Simulation summary

Compound & Space group & Method & Result \\
\hline
BaCaAsF & P4/nmm & r²SCAN+rVV10 & shortest Ba–F distance 2.66 Å; shortest Ca–As distance 2.91 Å \\
Ba2Ga5Al3 & Ibam & DFT (r2SCAN) & shortest Ga–Al distance 2.64 Å; shortest Ga–Ga distance 2.67 Å; shortest Ba–Ga distance 3.45 Å \\
YMg2Cu2 & P21/m & DFT (r2SCAN) & shortest Mg–Cu distance 2.56 Å; shortest Y–Cu distance 2.79 Å \\
CdInAlTeSe$_3$ & P1, No. 1 & r²SCAN+rVV10 & shortest Al–Se distance 2.40 Å; shortest In–Se distance 2.61 Å; shortest Al–Te distance 2.62 Å; shortest Cd–Se distance 2.66 Å \\
(NH$_4$)$_2$Fe(C$_2$O$_4$)Cl$_3$·2H$_2$O & P2$_1$/m, No. 11 & r²SCAN+U+rVV10 & shortest H–O distance 0.96 Å; shortest N–H distance 1.02 Å; shortest C–O distance 1.23 Å; shortest Fe–O distance 2.07 Å; shortest H–Cl distance 2.27 Å; shortest Fe–Cl distance 2.31 Å \\
Bi4CuTe7 & P-3m1 & r²SCAN+rVV10 & shortest Cu–Te distance 2.84 Å; shortest Bi–Te distance 3.04 Å \\
SrLaPd$_4$Ge$_4$ & P4/mmm, No. 123 & DFT (r2SCAN) & shortest Ge–Ge distance 2.53 Å; shortest Pd–Ge distance 2.53 Å; shortest La–Ge distance 3.35 Å; shortest Sr–Ge distance 3.37 Å \\
C25H32F6NO2PRu & P1 & r²SCAN+rVV10 & shortest Ru–C distance 2.17 Å \\
RbCuS & Pnma, No. 62 & r²SCAN+rVV10 & shortest Cu–S distance 2.14 Å; shortest Rb–S distance 3.26 Å \\
MgPtAsO6 & P-31c & DFT (r2SCAN) & shortest As–O distance 1.84 Å; shortest Pt–O distance 1.97 Å; shortest Mg–O distance 2.12 Å \\
TaOCl2 & C2/m & r²SCAN+rVV10 & shortest Ta–O distance 1.92 Å; shortest Ta–Cl distance 2.43 Å \\
Ca$_2$TaIr$_4$Si$_3$ & P-4m2, No. 115 & DFT (r2SCAN) & shortest Ir–Si distance 2.41 Å; shortest Ta–Ir distance 2.52 Å; shortest Ca–Si distance 3.14 Å \\
Cu$_5$AgAu$_6$ & Immm, No. 71 & DFT (r2SCAN) & shortest Cu–Au distance 2.64 Å; shortest Ag–Au distance 2.81 Å \\
ErMn$_2$ & Cmcm, No. 63 & DFT (r2SCAN) & shortest Mn–Mn distance 2.72 Å; shortest Er–Mn distance 3.18 Å \\
Sc$_5$Co$_2$ & C2/c, No. 15 & DFT (r2SCAN) & shortest Sc–Co distance 2.43 Å \\
Sc$_6$Pd$_5$In & Immm, No. 71 & DFT (r2SCAN) & shortest Sc–Pd distance 2.83 Å; shortest Sc–In distance 2.95 Å \\
La$_2$MgAl & Imm2, No. 44 & DFT (r2SCAN) & shortest Mg–Al distance 2.81 Å; shortest La–Al distance 3.35 Å; shortest La–Mg distance 3.38 Å \\
BaAu$_2$Zn$_6$ & P4/mmm, No. 123 & DFT (r2SCAN) & shortest Au–Zn distance 2.63 Å; shortest Zn–Zn distance 2.68 Å; shortest Ba–Au distance 3.41 Å \\
elpasolite Rb2KScF6 & Fm-3m & DFT (r2SCAN) & shortest Sc–F distance 2.01 Å; shortest K–F distance 2.50 Å; shortest Rb–F distance 3.20 Å \\
HfRh$_6$Sn & P4/mmm, No. 123 & DFT (r2SCAN) & shortest Hf–Rh distance 2.77 Å; shortest Rh–Rh distance 2.77 Å; shortest Rh–Sn distance 2.78 Å \\
Th2ZrB6C3 & P6/mmm & DFT (r2SCAN) & shortest B–C distance 1.51 Å; shortest Zr–B distance 2.55 Å; shortest Th–C distance 2.63 Å \\
CrFe$_3$As$_4$ & Pm, No. 6 & DFT (r2SCAN) & shortest Fe–As distance 2.37 Å; shortest Cr–As distance 2.44 Å \\
TiNb$_3$V$_8$ & P3m1, No. 156 & DFT (r2SCAN) & shortest V–V distance 2.49 Å; shortest Nb–V distance 2.88 Å; shortest Ti–V distance 2.90 Å \\
RbLiHg2F8 & P-1 & DFT (r2SCAN) & shortest Li–F distance 1.90 Å; shortest Hg–F distance 2.05 Å; shortest Rb–F distance 2.73 Å \\